r²SCAN+U run on orthorhombic MnScAlO₄ (space group Pnma) finished: calculated lowest direct bandgap = 3.33 eV
DFT-HSE06 run on GaGePo (space group R-3m) finished: calculated lowest direct bandgap = 0.16 eV, calculated SOC-corrected band gap = 0.06 eV, calculated direct band gap with SOC = 0.10 eV
DFT-r2SCAN run on CsGa3(SeO3)2F6 (space group P63mc) finished: calculated lowest direct bandgap = 5.89 eV
DFT-HSE06 run on monoclinic Cs₂ErGaBr₆ (space group P2₁/c) (remark: 4f levels left out) finished: calculated lowest direct bandgap = 4.04 eV, calculated SOC-corrected band gap = 3.97 eV